{"formula": "CoFe2O12P3", "sg": "R-3c, No. 167", "xc": "r2SCAN+U", "ΔE_hull [meV atom⁻¹]": 60, "mass per unit volume [g/cc]": 3.56}
{"formula": "AcO6TeTl", "sg": "P-31c, No. 163", "xc": "DFT-r2SCAN", "ΔE_hull [meV atom⁻¹]": 0.0, "cohesive energy of the solid [eV per atom]": 4.61, "mass per unit volume [g/cc]": 7.74, "spin-orbit-corrected formation energy per atom [eV per atom]": -1.825}
{"formula": "Tl2AgScF6", "sg": "I4/m", "xc": "DFT-r2SCAN", "ΔE_hull [meV atom⁻¹]": 0.0, "cohesive energy of the solid [eV per atom]": 4.36, "mass per unit volume [g/cc]": 6.63, "spin-orbit-corrected formation energy per atom [eV per atom]": -2.688}
{"formula": "RuMo2Te4", "sg": "P-1", "xc": "r2SCAN+rVV10", "ΔE_hull [meV atom⁻¹]": 0.0, "cohesive energy of the solid [eV per atom]": 4.46, "mass per unit volume [g/cc]": 7.57, "spin-orbit-corrected formation energy per atom [eV per atom]": -0.349}
{"formula": "C8H6BrN", "sg": "P-1, No. 2", "xc": "r2SCAN+rVV10", "ΔE_hull [meV atom⁻¹]": 311, "cohesive energy of the solid [eV per atom]": 5.08, "mass per unit volume [g/cc]": 1.80}
{"formula": "C6H6ClCuNO3", "sg": "P-1, No. 2", "xc": "r2SCAN+rVV10", "ΔE_hull [meV atom⁻¹]": 192, "cohesive energy of the solid [eV per atom]": 4.84, "mass per unit volume [g/cc]": 2.20}
{"formula": "AgSO3", "sg": "P21/c", "xc": "DFT-r2SCAN", "ΔE_hull [meV atom⁻¹]": 62, "cohesive energy of the solid [eV per atom]": 3.83, "mass per unit volume [g/cc]": 4.10}
{"formula": "H4N12P6Sr", "sg": "Fmm2, No. 42", "xc": "DFT-r2SCAN", "ΔE_hull [meV atom⁻¹]": 0.0, "cohesive energy of the solid [eV per atom]": 4.55, "mass per unit volume [g/cc]": 3.00}
{"formula": "NiO3V", "sg": "P-1, No. 2", "xc": "r2SCAN+U", "ΔE_hull [meV atom⁻¹]": 12, "mass per unit volume [g/cc]": 5.33}
{"formula": "Ba2CrO6Ta", "sg": "P63/mmc, No. 194", "xc": "r2SCAN+U", "ΔE_hull [meV atom⁻¹]": 0.0, "mass per unit volume [g/cc]": 7.43, "spin-orbit-corrected formation energy per atom [eV per atom]": -3.174}
{"formula": "Ag3Cl2F6Re", "sg": "C2/m, No. 12", "xc": "DFT-r2SCAN", "ΔE_hull [meV atom⁻¹]": 5, "cohesive energy of the solid [eV per atom]": 3.60, "mass per unit volume [g/cc]": 5.42, "spin-orbit-corrected formation energy per atom [eV per atom]": -1.595}
{"formula": "Cu2LaO8Ra2Ta", "sg": "P4/mmm, No. 123", "xc": "DFT-r2SCAN", "ΔE_hull [meV atom⁻¹]": 0.0, "cohesive energy of the solid [eV per atom]": 5.83, "mass per unit volume [g/cc]": 8.64, "spin-orbit-corrected formation energy per atom [eV per atom]": -2.592}